Computed values

With r²SCAN+U, we obtain for Mn(SO2)2(AsF6)2 (Fdd2) (remark: without LO-TO splitting) an ω_max(Γ) of 1347 cm-1.
With r²SCAN+rVV10, we obtain for Ba2SnSe3F2 (Pnma) (remark: without LO-TO splitting) an ω_max(Γ) of 319 cm-1.
Calculations on CoPt (P4/mmm) (on the lattice of RuPt) with GGA-PBEsol (remark: without LO-TO splitting) yield an ω_max(Γ) of 160 cm-1.
With GGA-PBEsol, we obtain for Na2LiOCl (P4/mmm) (remark: without LO-TO splitting) an ω_max(Γ) of 675 cm-1.
With r²SCAN+U, we obtain for Co2ScSnO6 (R3) (remark: without LO-TO splitting) an ω_max(Γ) of 675 cm-1.
Calculations on B2PAs (P-4m2) (P = 12 GPa) with LDA (remark: without LO-TO splitting) yield an ω_max(Γ) of 823 cm-1.
With GGA-PBEsol, we obtain for Co2Ni3Cu2 (I4mm) (remark: without LO-TO splitting) an ω_max(Γ) of 292 cm-1.
With PET-OMat-S+D3(BJ) (machine-learned potential), we obtain for MgCd2Hg2Te5 (R3m) (biaxial ε_∥ = -1%, (0001) plane) (remark: without LO-TO splitting) an ω_max(Γ) of 266 cm-1.
With r²SCAN, we obtain for ilmenite cadmium metastannate (R-3) (remark: without LO-TO splitting) an ω_max(Γ) of 623 cm-1.
Calculations on SnSi6C (P3m1) with r²SCAN (remark: without LO-TO splitting) yield an ω_max(Γ) of 599 cm-1.
With PET-OMat-S (machine-learned potential), we obtain for Ga5PAs2Sb2 (Imm2) (remark: without LO-TO splitting) an ω_max(Γ) of 330 cm-1.
Calculations on AlTiNbO6 (P42nm) with r²SCAN (remark: has imaginary modes; without LO-TO splitting) yield an ω_max(Γ) of 844 cm-1.
Calculations on Au2ZnSiS4 (Pmn21) (biaxial ε_∥ = -3.6%, (001) plane) with r²SCAN (remark: without LO-TO splitting) yield an ω_max(Γ) of 525 cm-1.
Calculations on PbGe2SeTe2 (Immm) with PET-OMat-S (machine-learned potential) (remark: without LO-TO splitting) yield an ω_max(Γ) of 120 cm-1.
With r²SCAN, we obtain for LaCoIn5 (P4/mmm) (remark: without LO-TO splitting) an ω_max(Γ) of 180 cm-1.
Calculations on Sr4As2O (I4/mmm) with GGA-PBEsol (remark: without LO-TO splitting) yield an ω_max(Γ) of 353 cm-1.
Calculations on VMnGa (I4mm) (uniaxially strained by -1.5% along [001]) with r²SCAN (remark: without LO-TO splitting) yield an ω_max(Γ) of 358 cm-1.
Calculations on MnP2O6 (manganese(II) metaphosphate) (C2/c) with r²SCAN+U (remark: without LO-TO splitting) yield an ω_max(Γ) of 1258 cm-1.
Calculations on Ca2AgZnF8 (P-1) with r²SCAN (remark: has imaginary modes; without LO-TO splitting) yield an ω_max(Γ) of 447 cm-1.
With PET-MAD-S 1.6+D3(BJ) (machine-learned potential), we obtain for Sc4In2AlN7 (R3m) (remark: without LO-TO splitting) an ω_max(Γ) of 702 cm-1.
With r²SCAN+rVV10, we obtain for AgGaTe2 (R3m) (remark: without LO-TO splitting) an ω_max(Γ) of 225 cm-1.
Calculations on Al2TeSe4 (I4/m) with r²SCAN+rVV10 (remark: without LO-TO splitting) yield an ω_max(Γ) of 418 cm-1.
With r²SCAN, we obtain for BaSr2(PO4)2 (R-3m) (remark: without LO-TO splitting) an ω_max(Γ) of 1047 cm-1.
With MACE-MPA-0 (machine-learned potential), we obtain for Ge3C (R-3m) (+0.8% biaxial strain in the (0001) plane) (remark: without LO-TO splitting) an ω_max(Γ) of 502 cm-1.
With r²SCAN, we obtain for NbSi5C6 (P3m1) (remark: without LO-TO splitting) an ω_max(Γ) of 902 cm-1.
Calculations on TiCd2 (P4/nmm) with GGA-PBEsol (remark: without LO-TO splitting) yield an ω_max(Γ) of 259 cm-1.
Calculations on V2O4(SO4) (Pnma) with r²SCAN+rVV10 (remark: has imaginary modes; without LO-TO splitting) yield an ω_max(Γ) of 1387 cm-1.
With r²SCAN+rVV10, we obtain for Pb5SnBr12 (C2/m) (remark: has imaginary modes; without LO-TO splitting) an ω_max(Γ) of 151 cm-1.
With r²SCAN, we obtain for wolframite-type MgWO4 (P2/c) (+1% biaxial strain in the (001) plane) (remark: without LO-TO splitting) an ω_max(Γ) of 912 cm-1. In experiments on unstrained MgWO4 (wolframite, P2/c), the highest zone-centre phonon is 916.8 cm⁻¹ (298 K, highest Raman-active mode, Ag; infrared modes not listed, Raman spectroscopy).
Calculations on MgZn4Te5 (P3m1) with r²SCAN+rVV10 (remark: without LO-TO splitting) yield an ω_max(Γ) of 303 cm-1.
Calculations on Hf2MnRh (P4/mmm) (-1.6% uniaxial strain along [110]) with SevenNet-l3i5 (machine-learned potential) (remark: without LO-TO splitting) yield an ω_max(Γ) of 193 cm-1.
Calculations on BaCu2As2 (P4/nmm) (+2.4% shear strain between [001] and [100]) with PET-OMAD-S (machine-learned potential) (remark: without LO-TO splitting) yield an ω_max(Γ) of 191 cm-1.